Simulation summary

triclinic Cs5GeO3(NH)(NH2) (P1, triclinic) was studied in G0W0 from r2SCAN, before the exciton, where its calculated E_g (G0W0, no excitonic correction) equals 4.23 eV.